Calculated properties

We ran DFT-r2SCAN on tetragonal CaNiGa in P4/nmm and found that its Ni quadrupolar coupling magnitude is 3.72 MHz, its highest zero-field quadrupole resonance frequency of the Ni nuclei is 1.86 MHz, its gallium electric field gradient (Vzz) is 2.35 ×10²¹ V/m², its η of the EFG at Ga is 0.00, its Ga quadrupolar coupling magnitude is 9.72 MHz and its highest zero-field quadrupole resonance frequency of the Ga nuclei is 4.86 MHz.